Sc2O3 (Pbcn) by DFT-r2SCAN → electronic contribution to the dielectric constant from r2SCAN 4.57; vs observed: Sc2O3 (Ia-3): electronic permittivity = 3.96 (square of refractive index)
Ag26W7O34 (P2) by DFT-r2SCAN → electronic contribution to the dielectric constant from r2SCAN 6.05
Li2Ta4O11 (R-3c) by DFT-r2SCAN → electronic contribution to the dielectric constant from r2SCAN 4.68
CeTh7O16 (R-3m) by DFT-r2SCAN → electronic contribution to the dielectric constant from r2SCAN 4.80
NaGaP (C2/m) by DFT-r2SCAN → electronic contribution to the dielectric constant from r2SCAN 8.54
CuPt-ordered Ga0.5Al0.5As by DFT-r2SCAN → electronic contribution to the dielectric constant from r2SCAN 9.80
rhombohedral LaGaO3 (R-3c) by DFT-r2SCAN → electronic contribution to the dielectric constant from r2SCAN 4.65
Cu2GaBSe4 (I-4) by DFT-r2SCAN → electronic contribution to the dielectric constant from r2SCAN 9.01